DFT results

crystal	symmetry	theory	result
trigonal ScIn6GaN8	P3m1	SevenNet-0+D3(BJ) (machine-learned potential)	unit cell volume 240.0 Å³; number of atoms in the cell 16
Ca6BiSbN2	Fm-3m	AM05	volume of the conventional unit cell 905.9 Å³; number of atoms in the cell 40
rock-salt zirconium nitride	Fm-3m	DFT-PBE	cell volume 97.06 Å³; number of formula units Z 4
LiGaSe2	Fdd2	DFT-PBE	unit cell volume (Z = 8) 774.2 Å³